Computed values

MnVO₄ [No. 74] was studied in r²SCAN+U+rVV10, where its density equals 4.53 g/cm³ and its energy above competing phases equals 3 meV/atom.

LiZnN [F-43m] was studied in r²SCAN, where its density equals 4.98 g/cm³, its energy above competing phases equals -96 meV/atom and its cohesive energy equals 3.00 eV/atom. As measured, it has a density of 4.61 g/cm³ (antifluorite type).

Within optB86b-vdW, Pd₂PbBi₄ [No. 139] is found to have a density of 11.67 g/cm³, an energy above competing phases of 34 meV/atom and a states at Fermi level of 0.43 per eV per atom.

Within r²SCAN, AgCd3 [P-6m2] is found to have a density of 9.21 g/cm³, an energy above competing phases of 20 meV/atom, a cohesive energy of 1.55 eV/atom and a states at Fermi level of 0.27 per eV per atom.

Within r²SCAN, MoRh₇ [No. 187] is found to have a density of 12.19 g/cm³, an energy above competing phases of 63 meV/atom, a cohesive energy of 5.55 eV/atom and a states at Fermi level of 1.18 per eV per atom.

Within r²SCAN, U₇N₁₂ [No. 148] is found to have a density of 11.45 g/cm³ and a cohesive energy of 6.72 eV/atom.

Tl8BaSnTe6 [I4/m] was studied in r²SCAN+rVV10, where its density equals 8.23 g/cm³, its energy above competing phases equals 2 meV/atom and its cohesive energy equals 3.03 eV/atom.

Within GGA-PBEsol, FeCo₂Si [No. 123] is found to have a density of 7.829 g/cm³, a mean distance to the nearest neighbour of 2.405 Å, a lattice constant a of 3.878 Å, a lattice constant c of 2.846 Å and a mean distance from the Si site to its 8 nearest neighbours of 2.405 Å.